{"compound": "jeppeite (K₂Ti₆O₁₃)", "method": "r2SCAN+rVV10", "conventional cell volume (Z = 2) [Å³]": 527.5}
{"compound": "AuSe", "space_group": "C2/m", "method": "vdW-DF2", "conventional cell volume [Å³]": 226.3, "number of formula units Z": 4, "volume per atom [Å³]": 28.29}
{"compound": "Zn₃In₂S₆", "space_group": "P3m1", "method": "PBE", "conventional cell volume [Å³]": 244.8, "number of atoms in the cell": 11}
{"compound": "HfMoN₂", "space_group": "P6̄m2", "method": "r2SCAN", "conventional cell volume [Å³]": 42.99, "number of atoms in the cell": 4, "volume per atom [Å³]": 10.75}
{"compound": "BSF", "space_group": "Cm", "method": "rev-vdW-DF2", "conventional cell volume (Z = 2) [Å³]": 106.6}
{"compound": "NbWV2Ge2", "space_group": "P4mm", "method": "LDA", "conventional cell volume (Z = 1) [Å³]": 85.69, "volume per atom [Å³]": 14.28}
{"compound": "Na₄Tl₂CSe", "space_group": "R3̄m", "method": "MACE-MPA-0 (machine-learned potential)", "conventional cell volume (hexagonal axes) [Å³]": 591.6, "number of atoms in the cell": 24}
{"compound": "Tl4V2O7", "space_group": "P-3m1", "method": "r2SCAN+rVV10", "conventional cell volume [Å³]": 230.0, "number of atoms in the cell": 13, "volume per atom [Å³]": 17.69}
{"compound": "α-Ga₂O₃", "space_group": "R3̄c", "method": "PBEsol+U", "conventional cell volume (hexagonal axes, Z = 6) [Å³]": 291.8, "volume per atom [Å³]": 9.726}
{"compound": "YInGeMoS₈", "space_group": "I4̄m2", "method": "SevenNet-0 (machine-learned potential)", "conventional cell volume [Å³]": 604.2, "number of formula units Z": 2}
{"compound": "MnCo2Pb", "space_group": "Fm-3m", "method": "MS-B86bl", "conventional cell volume [Å³]": 223.7, "number of atoms in the cell": 16, "volume per atom [Å³]": 13.98}
{"compound": "Nb₃Au₂", "space_group": "I4/mmm", "method": "HSE06", "conventional cell volume (Z = 2) [Å³]": 175.3}
{"compound": "La₈Si₅As", "space_group": "I4̄", "method": "r2SCAN", "conventional cell volume (Z = 2) [Å³]": 811.2}
{"compound": "Gd₂InGe₂", "space_group": "P4/mbm", "method": "r2SCAN", "conventional cell volume [Å³]": 233.2, "number of formula units Z": 2}
{"compound": "V2SiAs2S2", "space_group": "P-6m2", "method": "r2SCAN", "conventional cell volume (Z = 1) [Å³]": 123.8}
{"compound": "HfIrSiTe₆", "space_group": "P2/m", "method": "r2SCAN+rVV10", "conventional cell volume (72 atoms) [Å³]": 2176}
{"compound": "BSe", "space_group": "R3m", "method": "vdW-DF-cx", "conventional cell volume (hexagonal axes) [Å³]": 197.0, "number of atoms in the cell": 12}
{"compound": "Ba₂SrIn₂As₄", "space_group": "C2/m", "method": "PBE0", "conventional cell volume [Å³]": 545.0, "number of formula units Z": 2}
{"compound": "HfTiO4", "space_group": "Pmmn", "method": "SevenNet-0 (machine-learned potential)", "conventional cell volume [Å³]": 128.4, "number of atoms in the cell": 12, "volume per atom [Å³]": 10.70}
{"compound": "MgHg3Se4", "space_group": "I-42m", "method": "r2SCAN", "conventional cell volume (16 atoms) [Å³]": 458.9, "volume per atom [Å³]": 28.68}
{"compound": "Cs₂VAs₂", "space_group": "Ibam", "method": "r2SCAN+rVV10", "conventional cell volume (20 atoms) [Å³]": 705.0, "volume per atom [Å³]": 35.25}
{"compound": "Y₃Ge₆N₁₁", "space_group": "P4bm", "method": "r2SCAN", "conventional cell volume [Å³]": 537.6, "number of formula units Z": 2}
{"compound": "Sr₈Mn₂FeN₈", "space_group": "C2/m", "method": "r2SCAN", "conventional cell volume [Å³]": 719.3, "number of atoms in the cell": 38}
{"compound": "Nb₂VO₄", "space_group": "P1", "method": "r2SCAN+U", "conventional cell volume [Å³]": 268.2, "number of formula units Z": 3}
{"compound": "SrTiGe3", "space_group": "P63/mmc", "method": "r2SCAN", "conventional cell volume (Z = 2) [Å³]": 210.2}
{"compound": "CdI2", "space_group": "R-3m", "method": "PBE+D3(BJ)", "conventional cell volume (hexagonal axes, Z = 9) [Å³]": 956.3, "volume per atom [Å³]": 35.42}
{"compound": "AlGaP₂", "space_group": "P4̄m2", "method": "GFN1-xTB (tight binding)", "conventional cell volume [Å³]": 87.69, "number of formula units Z": 1, "volume per atom [Å³]": 21.92}
{"compound": "Ag₁₆Hg₈CrSn₇Se₃₂", "space_group": "Cm", "method": "r2SCAN+rVV10", "conventional cell volume [Å³]": 3497, "number of formula units Z": 2}
{"compound": "Mg₂In₂O₅", "space_group": "Cmcm", "method": "r2SCAN", "conventional cell volume (Z = 4) [Å³]": 396.7}
{"compound": "LiMnPtSn", "space_group": "F4̄3m", "method": "r2SCAN", "conventional cell volume (16 atoms) [Å³]": 254.9}
{"compound": "ordered Sn₀.₅Ge₀.₅Te", "space_group": "Cm", "method": "PET-OMat-S (machine-learned potential)", "conventional cell volume (8 atoms) [Å³]": 246.8}
{"compound": "KPrPdO₃", "space_group": "C2/m", "method": "PBE", "conventional cell volume (24 atoms) [Å³]": 393.1}